AsBrSr2 (C2/m); optB88-vdW; unit cell volume (Z = 2) 264.5 Å³
Se6Sn2Ti (P-31m); r2SCAN+D3(BJ); unit-cell volume (9 atoms) 226.3 Å³
AsP5Sn6 (Cm); rVV10; cell volume 651.5 Å³; number of atoms in the cell 24
Ge3Sb2Se3Te3 (C2/m); SevenNet-0 (machine-learned potential); unit cell volume (22 atoms) 633.8 Å³
MnP2V (Pmn2_1); PBEsol; cell volume V (Z = 2) 96.14 Å³; volume per atom 12.02 Å³
V2Te (P4/nmm); HSE06+D3(BJ); unit cell volume (6 atoms) 98.34 Å³
Ga12Y (Fm-3m); r2SCAN; unit-cell volume 1162 Å³; number of atoms in the cell 52; volume per atom 22.35 Å³
N2VZr (R-3m); PBEsol; unit cell volume (hexagonal axes) 121.1 Å³; number of atoms in the cell 12
CeIrCoO6 (P312); MACE-MPA-0 (machine-learned potential); volume of the unit cell 111.1 Å³; number of atoms in the cell 9
La2CoFeO6 (C2/m); r2SCAN+U; volume of the conventional unit cell (20 atoms) 237.8 Å³; volume per atom 11.89 Å³
Al5CoFe3Ru (Pm); r2SCAN; volume of the unit cell (Z = 1) 126.4 Å³
BaIr2Si2 (I4/mmm); PBEsol; unit-cell volume (10 atoms) 195.6 Å³
layered LiVO2 (R-3m); r2SCAN+rVV10; unit cell volume (hexagonal axes) 104.3 Å³; number of atoms in the cell 12; volume per atom 8.690 Å³
AsCs2P2 (C2/m); HSE06; unit cell volume 764.4 Å³; number of formula units Z 4
AlCrGeSe5 (P21/c); r2SCAN+rVV10; unit cell volume 878.4 Å³; number of atoms in the cell 32
TaOsRh2 (C2/m); r2SCAN; cell volume 116.6 Å³; number of atoms in the cell 8
Ba2ScBiO6 (R-3); r2SCAN (remark: doubtful); volume of the unit cell (hexagonal axes) 442.6 Å³; number of atoms in the cell 30; volume per atom 14.75 Å³
TiCrC2 (R-3m); PBEsol; unit-cell volume (hexagonal axes, 12 atoms) 107.3 Å³
GeSi2As (R-3m); r2SCAN+D4; unit cell volume (hexagonal axes, Z = 6) 528.7 Å³
α-sodium disulfide (P-62m); HSE06; conventional cell volume (12 atoms) 271.0 Å³
CoCu5S8 (R-3m); SevenNet-0 (machine-learned potential); unit cell volume (hexagonal axes) 688.1 Å³; number of formula units Z 3
Au3Tm (Pmmn); HSE06; unit cell volume (8 atoms) 154.2 Å³; volume per atom 19.27 Å³
Al2W (Cmcm); HSE12s; volume of the unit cell (Z = 4) 178.7 Å³
CSc8Se3Te4 (R-3m); r2SCAN; cell volume (hexagonal axes, 48 atoms) 1048 Å³